Calculated properties

Calculations on Co3 Ni1 (space group P2/m) with PET-OMat-S (machine-learned potential) yield a cell volume V (Z = 2) of 86.30 Å³.
Calculations on Co3 Ni1 Si8 (space group Cmmm) with SevenNet-0 (machine-learned potential) yield a cell volume V of 311.6 Å³ and a number of atoms in the cell of 24.
Calculations on Al1 Ni2 (space group Cmc2$_{1}$) with DFT-LDA yield a cell volume V of 135.0 Å³ and a number of formula units Z of 4.
With TM, we obtain for Ga1 In2 N4 Sc1 (space group Cmmm) a cell volume V of 186.3 Å³ and a number of formula units Z of 2.
Calculations on Mg4Si (space group P4/nmm) with r²SCAN yield a cell volume V of 1748 Å³ and a number of formula units Z of 16.
With r²SCAN, we obtain for Li1 Nb3 O8 (space group P2$_{1}$/c) a cell volume V (48 atoms) of 550.9 Å³.
With PET-OMat-S (machine-learned potential), we obtain for C8 Pb1 Si7 (space group R3m) a cell volume V (hexagonal axes) of 545.5 Å³, a number of atoms in the cell of 48 and a volume per atom of 11.36 Å³.
Calculations on Ge3 Ti2 Zr2 (space group C2/m) with r²SCAN yield a cell volume V of 285.0 Å³ and a number of formula units Z of 2.
Calculations on Co1 Ni1 Sn2 (space group P$\bar{3}$m1) with GGA-PBEsol yield a cell volume V of 66.40 Å³ and a number of formula units Z of 1.
With PET-OMat-S (machine-learned potential), we obtain for PtAgSn6 (space group R-3) a cell volume V (hexagonal axes, 24 atoms) of 617.4 Å³.
Calculations on fcc Ir (space group Fm-3m) with SevenNet-0 (machine-learned potential) yield a cell volume V of 58.32 Å³ and a number of atoms in the cell of 4.
With GGA-PBEsol, we obtain for Au2 N1 Na1 (space group P4/mmm) a cell volume V (4 atoms) of 83.73 Å³.
Calculations on Bi3 Li2 Na1 S6 (space group C2/m) with GGA-PBEsol yield a cell volume V (Z = 2) of 521.7 Å³ and a volume per atom of 21.74 Å³.
Calculations on Ga1 O6 Sr2 Ta1 (space group I4/m) with PET-OMat-S (machine-learned potential) yield a cell volume V (20 atoms) of 253.5 Å³ and a volume per atom of 12.67 Å³.
With PET-OMat-S+D3(BJ) (machine-learned potential), we obtain for C$_{12}$H$_{14}$N$_{4}$O$_{2}$ (space group P2$_{1}$/c) a cell volume V (Z = 2) of 573.6 Å³ and a volume per atom of 8.962 Å³.
Calculations on Ba2 Hg1 Mg1 O4 (space group P2/m) with PET-OMat-S (machine-learned potential) yield a cell volume V of 193.7 Å³ and a number of formula units Z of 1.